DFT results

According to DFT (r2SCAN), SiSe (space group Cmc21) has a unit cell volume of 204.9 Å³ and a number of formula units Z of 4.
At the HSE12s level, Rh2In3 (space group P-3m1) shows a unit cell volume of 94.77 Å³ and a number of formula units Z of 1.
According to PET-OMat-S (machine-learned potential), Ge1 Ir1 Mo1 Si1 (space group P4mm, #99) has a unit cell volume of 57.24 Å³, a number of atoms in the cell of 4 and a volume per atom of 14.31 Å³.
According to PBE+D3(BJ), alpha-GaPO4 (space group P3121) has a unit cell volume (18 atoms) of 230.3 Å³ and a volume per atom of 12.80 Å³.
According to DFT (PBEsol), Fr2 H4 Ni1 (space group I4/mmm, #139) has a unit cell volume of 322.0 Å³ and a number of atoms in the cell of 14.
According to PW91, YC2 (space group P6/mmm) has a unit cell volume (Z = 1) of 32.98 Å³.
According to r2SCAN+D4, Ac2SeS2 (space group Pnma) has a unit cell volume (Z = 4) of 569.6 Å³ and a volume per atom of 28.48 Å³.
According to DFT (PBEsol), Au1 Ca1 F5 (space group P-1, #2) has a unit cell volume (7 atoms) of 122.4 Å³.